When VO (P2/c) is calculated with r2SCAN+U, the unit cell volume is 360.0 Å³ and the number of formula units Z is 18. We ran r²SCAN on Nb$_2$Ta$_2$Ti (C2/m) and found that its cell volume V is 178.4 Å³ and its number of formula units Z is 2. We ran r²SCAN on LuAgSe$_2$ (P2$_1$2$_1$2$_1$) and found that its cell volume is 382.7 Å³, its number of atoms in the cell is 16 and its volume per atom is 23.92 Å³. We ran PBE on TiCu$_2$K$_2$S$_4$ (P4$_2$/mcm) and found that its volume of the unit cell is 405.0 Å³ and its number of atoms in the cell is 18. When W2B (I4/mcm) is calculated with HISS+SOC, the unit-cell volume (12 atoms) is 145.1 Å³. When Cu$_2$Ag$_7$ (P$\bar{3}$m1) is calculated with PBEsol, the unit-cell volume is 140.2 Å³ and the number of formula units Z is 1. When Si$_2$C$_2$H$_3$Cl$_5$ (P$\bar{1}$) is calculated with r²SCAN, the volume of the unit cell is 485.0 Å³ and the number of atoms in the cell is 24. When TaNa$_4$O$_4$ (I4/m) is calculated with SevenNet-0 (machine-learned potential), the cell volume V (18 atoms) is 283.7 Å³ and the volume per atom is 15.76 Å³. We ran PBE on InGa2As3 (C222) and found that its unit cell volume (Z = 4) is 617.8 Å³ and its volume per atom is 25.74 Å³. We ran r²SCAN on SnCa$_2$ (P6$_3$/mmc) and found that its conventional cell volume is 180.1 Å³ and its number of formula units Z is 2. We ran PET-OMat-S (machine-learned potential) on Nb2RuPt (P4/mmm) and found that its cell volume is 65.39 Å³ and its number of formula units Z is 1. When CePt (R-3m) is calculated with PET-OMat-S (machine-learned potential), the unit-cell volume (hexagonal axes, Z = 3) is 120.5 Å³. We ran r²SCAN on Mg$_4$YCa$_5$ (Pmmm) and found that its volume of the unit cell is 653.2 Å³, its number of atoms in the cell is 20 and its volume per atom is 32.66 Å³. When Sn$_8$MnGe$_{15}$O$_{48}$ (P1) is calculated with r²SCAN, the unit cell volume (Z = 1) is 957.6 Å³. We ran r2SCAN+rVV10 on PtNb (Pm$\bar{3}$m) and found that its cell volume V is 33.59 Å³, its number of formula units Z is 1 and its volume per atom is 16.79 Å³. We ran r²SCAN on Nb3AlB8 (P6/mmm) and found that its cell volume (Z = 1) is 109.1 Å³ and its volume per atom is 9.090 Å³. We ran PBEsol on CdLiRb$_2$F$_6$ (Fm$\bar{3}$m) and found that its conventional cell volume (40 atoms) is 592.5 Å³. We ran r²SCAN on L12 Pd$_3$Fe and found that its volume of the unit cell (Z = 1) is 57.50 Å³. When Ga$_5$PAs$_2$Sb$_2$ (R3m) is calculated with r²SCAN, the unit-cell volume (hexagonal axes) is 738.9 Å³ and the number of formula units Z is 3. When Sc2YN3 (P-3m1) is calculated with PW91, the cell volume V (6 atoms) is 75.47 Å³. We ran r²SCAN on Ir$_3$Zr (P6$_3$/mmc) and found that its conventional cell volume is 124.7 Å³ and its number of formula units Z is 2. We ran r2SCAN+rVV10 on Tl$_2$SiTeO$_6$ (P$\bar{3}$1c) and found that its unit cell volume (20 atoms) is 317.4 Å³. When Zr$_3$KC$_2$O$_2$ (R$\bar{3}$m) is calculated with r²SCAN, the cell volume V (hexagonal axes, 24 atoms) is 329.5 Å³ and the volume per atom is 13.73 Å³. When ZrHfN$_2$O (I4mm) is calculated with PET-OMat-S+D3(BJ) (machine-learned potential), the volume of the conventional unit cell is 174.2 Å³ and the number of atoms in the cell is 10.